1. rock-salt indium(III) phosphide: r2SCAN+rVV10 volume of the conventional unit cell (8 atoms) 164.4 Å³